Simulation summary

We ran DFT (r2SCAN) on CaY2InO (P4/mmm) and found that its ε″ (interband, 0.5 eV) is 1.5, its ε″ (interband, 0.75 eV) is 0.87, its ε″ (interband, 1 eV) is 10, its ε″ (interband, 1.25 eV) is 23, its ε″ (interband, 1.5 eV) is 25 and its ε″ (interband, 2 eV) is 21.
We ran DFT (r2SCAN) on Ba5Ga2Al3Sn (P-6m2) and found that its ε″ (interband, 3 eV) is 16 and its ε″ (interband, 5 eV) is 4.5.
We ran DFT (r2SCAN) on CaRh2Al2 (P4/mbm) and found that its ε″ (interband, 3 eV) is 10 and its ε″ (interband, 5 eV) is 7.6.
When Ca7Mg (Fm-3m) is calculated with DFT (r2SCAN), the ε″ (interband, 0.5 eV) is 42, the ε″ (interband, 0.75 eV) is 19, the ε″ (interband, 1 eV) is 19, the ε″ (interband, 1.25 eV) is 14, the ε″ (interband, 1.5 eV) is 10 and the ε″ (interband, 2 eV) is 4.0.